DFT results

crystal	space group	case	functional	electron density-of-states effective mass (HSE06) [mₑ]
Mg3WO6	P2_1/c, #14	carriers: electrons	HSE06 with spin-orbit coupling where it matters, at 300 K	2.55
SrGa2As2O7	R32, #155	-	HSE06 with spin-orbit coupling where it matters, at 300 K	4.81
ScIn5S9	P63cm	carriers: electrons	HSE06 with spin-orbit coupling where it matters, at 300 K	1.62
Tl2CdGeTe4	I-42m	-	HSE06 with spin-orbit coupling where it matters, at 300 K	0.78